- Sc2PdGa8 (P4/mmm): r²SCAN volume of the conventional unit cell 187.7 Å³, number of formula units Z 1, volume per atom 17.06 Å³
- V3Sn (Cmcm): r²SCAN unit cell volume 250.6 Å³, number of atoms in the cell 16, volume per atom 15.66 Å³
- TiGe3O8 (Immm): PBEsol conventional cell volume (24 atoms) 232.6 Å³
- beta-HfNCl: r²SCAN unit cell volume (hexagonal axes) 317.6 Å³, number of formula units Z 6, volume per atom 17.65 Å³
- CdBi2HfO6 (R3): r2SCAN-L cell volume V (hexagonal axes, 30 atoms) 441.8 Å³
- Na3AgLi2Sb2 (P3m1): PET-OMat-S (machine-learned potential) cell volume 194.7 Å³, number of formula units Z 1
- InGaAlAs3 (P3m1): PET-MAD-S 1.6 (machine-learned potential) volume of the unit cell (6 atoms) 148.1 Å³
- AlInN2 (P4/mmm): rSCAN volume of the unit cell 42.81 Å³, number of atoms in the cell 4